Computed values

- Nb3W (space group Immm): Eliashberg theory (on r2SCAN's linear response, with PBEsol's spin-orbit correction) Sommerfeld coefficient γ in r2SCAN, with any correction for spin-orbit coupling 17.22 mJ/(mol K²), superconducting temperature by anisotropic Eliashberg theory in r2SCAN, with any correction for spin-orbit coupling 5.5 K, electron-phonon coupling λ 0.75, superconducting temperature by isotropic Eliashberg theory 5.1 K, spread of the superconducting gap over the Fermi surface in r2SCAN, with any correction for spin-orbit coupling 40 %, London penetration depth without defects in r2SCAN, with any correction for spin-orbit coupling 38 nm
- C12H16NiO2Se8 (space group P-1): r2SCAN+D3(BJ) (remark: doubtful: it includes the strain energy of another functional's geometry) formation energy -0.04 eV/atom
- Ni3As2Se2 (space group C2/m): r2SCAN meta-GGA interband ε2 (3 eV) 13, interband ε2 (5 eV) 5.9
- Cs5H4Br (space group C2/m): r2SCAN+rVV10 hole mass (along b) 1.2 m_e, hole mass (at 2° from c) 2.2 m_e, hole mass (at 2° from the normal to the bc plane) 4.6 m_e
- I4/mcm W2B(101) on P42/mnm SnO2(101): r2SCAN+rVV10 (remark: this method failed a lab check: work of separation) work of separation 3.36 J/m²
- Mn3Rh4Sb (space group I4/mmm): r2SCAN meta-GGA site moments (Rh) 0.54 μB
- ordered Mg0.125Cd0.875O (space group P3m1): Boltzmann equation in the hybrid HSE06 ratio of the best direction's lattice thermal conductivity to the worst's at 300 K by the Boltzmann equation in HSE06 1.25, lattice thermal conductivity in its worst direction at 300 K by the Boltzmann equation in HSE06 9.34 W/(m K), mean width of the phonons, as a share of their frequency, at 300 K by the Boltzmann equation in HSE06 1.30 %, mean lattice thermal conductivity in HSE06 at 300 K 10.1 W/(m K)
- Ni2Ga3 (space group P-3m1): r2SCAN meta-GGA rms displacement along one axis at 0 K (Ni) 0.041 Å, rms displacement along one axis at 0 K (Ga) 0.041 Å
- Heusler-type trimanganese silicide: vdW-DF3-opt2 (remark: in its own antiferromagnetic order) magnetic moment 0.00 μB/atom
- Sr2CeNpAs4 (space group P2/m): r2SCAN+rVV10 formation energy -1.43 eV/atom
- Cd2STe (space group P-4m2), +3.6% uniaxial strain along [100], other dimensions held: HSE06 hybrid DFT calculated band gap 1.21 eV
- Ca7Cd3N2 (space group Cmmm): r2SCAN meta-GGA mean Bader charge (Ca) 1.33 e, mean Bader charge (Cd) -1.70 e, mean Bader charge (N) -2.09 e
- NiPtF6 (space group R-3): r2SCAN+U highest mode slope 2.9 cm-1/GPa, highest mode Gruneisen parameter 0.22, least Gruneisen parameter of modes from 50 cm-1 0.2, bulk modulus 47 GPa
- Sc2Cu2Al (space group P4/mbm): r2SCAN meta-GGA permittivity at 633 nm (ε1) -2.4, permittivity at 633 nm (ε2) 16
- Cs2CeIn2As4 (space group C2/m): r2SCAN+rVV10 shifted to the HSE06 gap refractive index at 589 nm (nearly perpendicular to the ab plane) 3.07, refractive index at 589 nm (along b) 3.52, refractive index at 589 nm (at 3° from a) 3.82
- Ir2Pd3 (space group R-3m): r2SCAN meta-GGA absorption of a small sphere in water (400 to 700 nm) 9.6 μm²/μm³, absorption of a small sphere in water (700 to 1350 nm) 1.7 μm²/μm³
- HfNi2Pt (space group Cmcm): r2SCAN meta-GGA density 14.74 g/cm³, energy above competing phases -17 meV/atom, cohesive energy 6.09 eV/atom, states at Fermi level 0.23 per eV per atom
- HfCuGe (space group Pnma): r2SCAN meta-GGA resistivity times mean free path along worst axis 25.1 ×10⁻¹⁶ Ω m²
- tristrontium tungstate (space group P21/c): r2SCAN meta-GGA electronic permittivity 3.91, ionic permittivity 16.6, refractive index 1.98, birefringence 0.027, reflectance below the gap 0.108, electronic polarisability 17.4 Å³ per formula unit
- CsLiZrF6 (space group P312): DFT-LDA calculated smallest direct gap 6.961 eV
- Sr2PtO4 (space group I41/acd): r2SCAN meta-GGA electron mass (in the ab plane) 1.6 m_e, electron mass (along c) 32 m_e
- BaSrHg2Pb2 (space group P3m1): HSE06 hybrid DFT calculated band gap 0.00 eV
- Rh2IrInB (space group P4/mmm): r2SCAN meta-GGA field gradient Vzz (In) 1.69 ×10²¹ V/m², field gradient's asymmetry (In) 0.00, quadrupole coupling size (In) 31.5 MHz, highest NQR line (In) 5.24 MHz
- NiAs2O6 (space group P-31m): r2SCAN+U (remark: without LO-TO splitting) highest zone-center phonon 751 cm-1
- Mn2FeSi (space group F-43m): r2SCAN meta-GGA states at the Fermi level 0.39 per eV per atom
- VFe2Ni (space group R-3m): r2SCAN meta-GGA plasma frequency 3.13 eV, rms Fermi velocity 2.84 ×10⁵ m/s, resistivity times mean free path 16.8 ×10⁻¹⁶ Ω m², lowest plasma frequency 3.09 eV, highest plasma frequency 3.21 eV, resistivity times mean free path along best axis 16.7 ×10⁻¹⁶ Ω m²
- Hf5VRh4 (space group P4/mmm): r2SCAN meta-GGA formation energy -0.74 eV/atom
- Fe3Al (space group P2/m): r2SCAN meta-GGA interband ε2 (3 eV) 13, interband ε2 (5 eV) 6.6
- Ca2MgPt2 (space group Immm): r2SCAN meta-GGA mean Bader basin volume (Ca) 14.2 Å³, mean Bader basin volume (Mg) 8.7 Å³, mean Bader basin volume (Pt) 36.3 Å³
- YScCo2Ge2 (space group P-3m1): r2SCAN + SOC orbital moments (spins along a, Co) 0.062 μB
- La8FePd2 (space group C2/m): r2SCAN meta-GGA states at the Fermi level 0.90 per eV per atom
- ordered Rb0.5K0.5O (space group C2/m), 2 + 2 superlattice: r2SCAN meta-GGA formation energy -1.19 eV/atom